DFT results

Task: estimate the HSE06 + SOC result for p-type transport in HgS2Zn [No. 8].
Answer: highest power factor over relaxation time (300 K) 9.6 ×10¹⁰ W/(m K² s), highest power factor over relaxation time (600 K) 30 ×10¹⁰ W/(m K² s) and highest power factor over relaxation time (900 K) 52 ×10¹⁰ W/(m K² s)